Simulation summary

CsCaMn2Br8 (space group P-3) by r2SCAN+U+rVV10 → distance between the nearest manganese and bromine atoms 2.45 Å, distance between the nearest calcium and bromine atoms 2.87 Å, distance between the nearest cesium and bromine atoms 3.91 Å
Fe4 Nb1 Pt1 (space group No. 216) by DFT-r2SCAN → shortest Fe–Fe distance 2.39 Å, distance between the nearest iron and platinum atoms 2.82 Å, distance between the nearest niobium and iron atoms 2.82 Å